Simulation summary

- Y-Sc-Ag compound YSc2Ag2 (Cmcm, #63): DFT-r2SCAN unit cell volume 450.2 Å³, number of atoms in the cell 20
- lithium pyrophosphate (P-1, #2): DFT-r2SCAN unit cell volume 283.9 Å³, number of atoms in the cell 26
- silver tantalum niobium oxide Ag2TaNbO6 (R-3, #148): r2SCAN+rVV10 unit cell volume (hexagonal axes, 30 atoms) 360.1 Å³
- MgTiPtIr (F-43m): DFT-PBEsol unit cell volume 238.5 Å³, number of formula units Z 4
- Mg-Fe compound MgFe2 (P6_3/mmc, #194): DFT-r2SCAN unit cell volume (12 atoms) 173.8 Å³, volume per atom 14.49 Å³
- barium strontium zinc sulfide Ba5Sr3Zn4S12 (Pm, #6): DFT-PBE unit cell volume (24 atoms) 628.3 Å³, volume per atom 26.18 Å³
- copper titanium tantalum oxide CuTiTaO5 (P2_1, #4): DFT-r2SCAN unit cell volume (16 atoms) 222.2 Å³
- Ce-Pd-Pb compound CePdPb (P-62m, #189): DFT-r2SCAN unit cell volume 219.7 Å³, number of formula units Z 3, volume per atom 24.41 Å³